| Formula | Symmetry | Method | Remark | Result |
|---|---|---|---|---|
| rhombohedral MoLi₂Br₆ | R3̄ | r²SCAN+U+rVV10 | - | unit cell volume (hexagonal axes, Z = 3) 687.7 Å³ |
| Li3Ga3As4O12 | I-43d | r2SCAN | - | unit cell volume 1346 Å³; number of atoms in the cell 88 |
| KAs | P212121 | r2SCAN | - | unit cell volume (Z = 8) 501.8 Å³; volume per atom 31.36 Å³ |
| tetragonal In₂CuCo | P4/mmm | SevenNet-0 (machine-learned potential) | not the ground state; doubtful: it relaxed to a cell whose proportions differ from the given one's by over 8% | unit cell volume (Z = 1) 64.82 Å³; volume per atom 16.21 Å³ |
| cubic K₃AsS₃ | P2₁3 | r2SCAN | - | unit cell volume (Z = 4) 828.2 Å³; volume per atom 29.58 Å³ |
| tetragonal Bi₅SnBa₂ | I4mm | r2SCAN | - | unit cell volume (Z = 2) 557.7 Å³ |
| Y3Al2InN6 | C2/m | PET-MAD-S 1.6 (machine-learned potential) | - | unit cell volume 300.5 Å³; number of formula units Z 2 |
| rhombohedral Al₃CuO₆ | R3̄ | r2SCAN | - | unit cell volume (hexagonal axes, 60 atoms) 525.0 Å³ |
| cubic MgBa₃Te₄ | Pm3̄m | LDA | - | unit cell volume 301.1 Å³; number of formula units Z 1; volume per atom 37.64 Å³ |
| rhombohedral Al₃InP₂Sb₂ | R3m | r2SCAN | - | unit cell volume (hexagonal axes) 626.6 Å³; number of formula units Z 3; volume per atom 26.11 Å³ |
| monoclinic FeCsF₃ | C2/c | r2SCAN | - | unit cell volume 359.8 Å³; number of atoms in the cell 20 |
| LaFe2Al8 | Pbam | r2SCAN | - | unit cell volume (44 atoms) 730.4 Å³ |
| orthorhombic Ag₂BaSiSe₄ | I222 | r²SCAN+rVV10 | - | unit cell volume 412.3 Å³; number of atoms in the cell 16 |
| monoclinic Al₃MgB₈ | C2/m | PBEsol | - | unit cell volume 412.7 Å³; number of atoms in the cell 48; volume per atom 8.599 Å³ |
| monoclinic PuCr₂Tl₃Se₆ | C2/m | r²SCAN+rVV10 | - | unit cell volume 601.2 Å³; number of atoms in the cell 24; volume per atom 25.05 Å³ |
| hexagonal BaGe₂ | P6/mmm | r2SCAN | - | unit cell volume 85.06 Å³; number of formula units Z 1 |
| rhombohedral VHfCN | R3m | PBEsol | - | unit cell volume (hexagonal axes, 12 atoms) 122.4 Å³ |
| trigonal NiCuRu₂ | P3m1 | r2SCAN | - | unit cell volume (4 atoms) 50.08 Å³; volume per atom 12.52 Å³ |
| FeSe | P4/nmm | rev-vdW-DF2 | doubtful | unit cell volume 72.57 Å³; number of formula units Z 2 |
| tetragonal InZnRh₂V₂ | P4mm | optB88-vdW | - | unit cell volume (6 atoms) 93.60 Å³ |
| monoclinic CaSb₂O₄ | C2/m | r²SCAN+D3(BJ) | - | unit cell volume (Z = 4) 459.0 Å³ |
| scheelite-type VYO₄ | - | PBEsol | - | unit cell volume 279.2 Å³; number of formula units Z 4 |
| monoclinic Ge₂InSbTe₅ | Cm | PBEsol | - | unit cell volume (Z = 2) 526.8 Å³ |
| rutile SnO₂ | - | PBEsol | - | unit cell volume (Z = 2) 72.70 Å³ |
| tetragonal Ni₂MgSi₂ | I4/mmm | r2SCAN | - | unit cell volume 138.4 Å³; number of formula units Z 2; volume per atom 13.84 Å³ |
| orthorhombic In₃Cd₃Pd₂ | Amm2 | r2SCAN | - | unit cell volume 332.7 Å³; number of atoms in the cell 16 |
| Nb3ReS8 | R3m | GFN1-xTB (tight binding) | doubtful: it relaxed to a cell whose proportions differ from the given one's by over 8% | unit cell volume (hexagonal axes) 558.2 Å³; number of formula units Z 3 |
| tetragonal NiAgF₄ | I4̄m2 | r²SCAN+U | - | unit cell volume 166.0 Å³; number of atoms in the cell 12 |
| Mn2GeSe5 | P-3m1 | r²SCAN+rVV10 | - | unit cell volume (8 atoms) 187.0 Å³; volume per atom 23.38 Å³ |
| rhombohedral NiSr₃O₄ | R3̄c | r²SCAN+U | - | unit cell volume (hexagonal axes, 48 atoms) 745.0 Å³; volume per atom 15.52 Å³ |
| orthorhombic WTiGe₂Si₂ | F222 | PET-OMAD-S (machine-learned potential) | - | unit cell volume (24 atoms) 343.0 Å³; volume per atom 14.29 Å³ |
| triclinic ZnCu₂SiS₃Te | P1 | PBEsol | - | unit cell volume 312.3 Å³; number of formula units Z 2; volume per atom 19.52 Å³ |